Simulation summary

Calculations on the Ga4SbAs3 (110) surface (#215) with r²SCAN+rVV10 yield a surface energy of 0.77 J/m².
With r²SCAN+rVV10 shifted to the HSE06 gap, we obtain for C18H26 (#2) a refractive index at long wavelengths of 1.72, an electronic permittivity of 2.95, a refractive index at 589 nm of 1.75, a birefringence at long wavelengths of 0.239, a birefringence at 589 nm of 0.267 and a Abbe number of 30.
Calculations on a-Al0.61Mg0.17B0.14Si0.08O1.455 with r²SCAN+rVV10 (remark: a learned potential made the glass) yield a harmonic heat capacity (500 K) of 1.05 J/(g K) and a harmonic heat capacity (600 K) of 1.11 J/(g K).
Calculations on C20H20Cu5N6O14 (#2) with r²SCAN+rVV10 yield an elastic constant (C11) of 74.7 GPa, an elastic constant (C12) of 11.7 GPa, an elastic constant (C13) of 16.9 GPa, an elastic constant (C22) of 29.5 GPa, an elastic constant (C23) of 16.5 GPa and an elastic constant (C33) of 28.2 GPa.